Simulation summary

When the complex formed by magnesium replacing silicon and magnesium replacing silicon in β-Si₃N₄ is calculated with PBE0 (remark: the host may rearrange around Mg_Si–Mg_Si(-1)), the trap level E_t − E_v (−/2−) is 1.90 eV.
We ran r2SCAN+rVV10 with HSE06 band edges on fluorine replacing tellurium in monoclinic Al₂Ag₂Te₃Se (C2) (site 2a at 0 0.71 0) and found that its trap level E_t − E_v (+/−) is 1.07 eV and its trap depth E_c − E_t (+/−) is 1.00 eV.
When a neutral vacant magnesium site in half-Heusler NiMgSb (Mg-rich) is calculated with r2SCAN, the formation energy is 2.0 eV.
When tetragonal W₃Mo₂Ta (P4/mmm) is calculated with vdW-DF2, the ΔE_f is -0.1 eV atom⁻¹.